DFT results

| Formula | Symmetry | Case | Method | Remark | Result |
|---|---|---|---|---|---|
| rutile tin dioxide | - | cadmium incorporated on the tin sublattice (Cd_Sn) | r2SCAN with HSE06 band edges | - | unpaired-electron count n_unp at a net charge of 0 2; unpaired-electron count n_unp at a net charge of -1 1; unpaired-electron count n_unp at a net charge of -2 0.00 |
| NdBi2O4I | P4/mmm | vacancy on the oxygen sublattice (V_O) | r2SCAN with HSE06 band edges | further charges may be stable | unpaired-electron count n_unp at a net charge of +2 0.00; unpaired-electron count n_unp at a net charge of +1 1 |
| ordered SiSe0.5S1.5 | Cm | nitrogen incorporated on the selenium sublattice (N_Se) | r2SCAN+rVV10 with HSE06 band edges | - | unpaired-electron count n_unp at a net charge of 0 1; unpaired-electron count n_unp at a net charge of -1 0.00 |
| γ-germanium nitride | Fd-3m | vacancy on the germanium sublattice (V_Ge), site 16d at 0.5 0.5 0.5 | r2SCAN with HSE06 band edges | - | unpaired-electron count n_unp at a net charge of -2 2; unpaired-electron count n_unp at a net charge of -3 1; unpaired-electron count n_unp at a net charge of -4 0.00 |
| hafnium tetraiodide (HfI4) | C2/c | interstitial copper atom (Cu_i) | r2SCAN+rVV10 with HSE06 band edges | - | unpaired-electron count n_unp at a net charge of +1 0.00; unpaired-electron count n_unp at a net charge of 0 1; unpaired-electron count n_unp at a net charge of -1 0.00 |
| beta-K2CO3 | C2/c | Na on K's site, site 4a at 0 0 0 | r2SCAN with HSE06 band edges | - | unpaired-electron count n_unp at a net charge of +1 1; unpaired-electron count n_unp at a net charge of 0 0.00 |
| BaMo4O8(PO4)2 | I-42m | nitrogen incorporated on the oxygen sublattice (N_O), site 8i at 0.13 0.13 0.59 | r2SCAN with HSE06 band edges | - | unpaired-electron count n_unp at a net charge of +1 0.00; unpaired-electron count n_unp at a net charge of 0 1; unpaired-electron count n_unp at a net charge of -1 0.00 |
| Ba2InGaO5 | Imma | vacancy on the barium sublattice (V_Ba) | r2SCAN with HSE06 band edges | further charges may be stable | unpaired-electron count n_unp at a net charge of -1 1; unpaired-electron count n_unp at a net charge of -2 0.00 |